Ag3(NO3)2(N3) [Cmc21], (010) surface, ending in 2 O over Ag | r2SCAN meta-GGA | computed forbidden gap width at the crystal surface 2.45 eV
SiTe2 [Ibam], (010) slab, top layer Te, then Si | r2SCAN+rVV10 | computed forbidden gap width at the crystal surface 0.36 eV
PtS2 [R-3m], (0001) slab, top layer S, then Pt | r2SCAN+rVV10 | computed forbidden gap width at the crystal surface 1.49 eV
Fe2Rb4S5 [P-1], (110) slab, top layer Rb, then 2 Rb | r2SCAN+rVV10 | computed forbidden gap width at the crystal surface 1.29 eV
Ag2SO3 [P21/c], (001) slab, top layer O, then Ag | r2SCAN meta-GGA | computed forbidden gap width at the crystal surface 2.54 eV